DFT results

formula & system & theory & remark & result \\
\hline
WSi2(110)/Si(111) interface with Sn substituted for Si & 1.95×10¹⁴ atoms/cm² & HSE06 hybrid DFT & the contact is strongly strained; an idealized interface; the same calculation in r2SCAN failed its lab check & segregation energy relative to bulk silicon -0.30 eV; energy to transfer the dopant from the WSi2 interior to the interface -2.42 eV; partition energy in WSi2 relative to Si 2.12 eV \\
Hf_Si substitutional defect at the Si(111)-SiO2 interface, abrupt-interface model & 1.95×10¹⁴ atoms/cm² & HSE06 hybrid DFT & a nearly equal site gives another shift; a lone dopant may differ; an idealized interface; this method failed its lab check & segregation energy relative to bulk silicon -4.09 eV; electron potential energy step due to the dopant, SiO2 side minus Si side -0.29 eV \\
substitutional B on the Ga site at the InAs/GaSb(001) interface & 0.66×10¹⁴ atoms/cm² & r2SCAN meta-GGA & - & energy to transfer the dopant from the GaSb interior to the interface 0.00 eV; change in the band discontinuities ΔE_v and ΔE_c (InAs minus GaSb) 0.00 eV \\
Sn in place of Si at the interface of MoSi2(001) on Si(110) & 1.59×10¹⁴ per cm² & r2SCAN meta-GGA & the contact is strongly strained; an idealized interface; this method failed its lab check & segregation energy relative to bulk silicon -0.58 eV; energy to transfer the dopant from the MoSi2 interior to the interface -1.83 eV; partition energy in MoSi2 relative to Si 1.25 eV \\